First-principles data

With r2SCAN with HSE06 band edges, we obtain for a Sn-for-In substitution in InPS4 (space group No. 82) (in the growth that favours it most) (remark: further charges may be stable) an E_f(q = +1, E_F = E_VBM) of -0.88 eV, an E_f(q = 0, E_F = E_VBM) of 0.98 eV and an E_f(q = -1, E_F = E_VBM) of 2.83 eV.

With r2SCAN with HSE06 band edges, we obtain for a Sn-for-Sb substitution in Zr2Pt2GaSb (space group No. 122) (in the growth that favours it most) an E_f(q = 0, E_F = E_VBM) of 0.69 eV and an E_f(q = -1, E_F = E_VBM) of 0.73 eV.

Calculations on O on N's site in BaHfN2 (space group P4/nmm) (site 2c at 0.25 0.25 0.68, in the growth that favours it most) with r2SCAN with HSE06 band edges yield an E_f(q = +1, E_F = E_VBM) of -2.04 eV and an E_f(q = 0, E_F = E_VBM) of 0.24 eV.

Calculations on a Ba vacancy in BaGe2P2 (space group No. 105) (site 2a at 0 0 0, in the growth that favours it most) with r2SCAN with HSE06 band edges yield an E_f(q = 0, E_F = E_VBM) of 1.93 eV, an E_f(q = -1, E_F = E_VBM) of 1.95 eV and an E_f(q = -2, E_F = E_VBM) of 2.00 eV.

Calculations on an Y-on-La antisite in La3YO6 (space group No. 148) (in the growth that favours it most) with r2SCAN with HSE06 band edges yield an E_f(q = +1, E_F = E_VBM) of -0.36 eV, an E_f(q = 0, E_F = E_VBM) of 0.29 eV, an E_f(q = -1, E_F = E_VBM) of 5.42 eV and an E_f(q = -2, E_F = E_VBM) of 11.53 eV.

With r2SCAN+rVV10 with HSE06 band edges, we obtain for a Cd vacancy in wurtzite cadmium sulfide (in the growth that favours it most) an E_f(q = +4, E_F = E_VBM) of 1.68 eV, an E_f(q = +3, E_F = E_VBM) of 1.62 eV, an E_f(q = +2, E_F = E_VBM) of 1.44 eV, an E_f(q = +1, E_F = E_VBM) of 2.31 eV, an E_f(q = 0, E_F = E_VBM) of 2.72 eV and an E_f(q = -1, E_F = E_VBM) of 3.40 eV.

Calculations on an As-for-Si substitution in 27R-silicon carbide (site 3a at 0 0 0.3, in the growth that favours it most) with r2SCAN with HSE06 band edges yield an E_f(q = +1, E_F = E_VBM) of 0.12 eV and an E_f(q = 0, E_F = E_VBM) of 2.98 eV.

Calculations on Se on As's site in As2SeS2 (space group P21/c) (site 4e at 0.05 0.13 0.28, in the growth that favours it most) with r2SCAN+rVV10 with HSE06 band edges yield an E_f(q = +1, E_F = E_VBM) of 0.05 eV, an E_f(q = 0, E_F = E_VBM) of 1.06 eV and an E_f(q = -1, E_F = E_VBM) of 2.15 eV.